First-principles data

compound	space group	theory	modulus of rigidity (G) [GPa]	elastic modulus [GPa]
CaMn2Nb3O9	P3c1	r²SCAN	62	167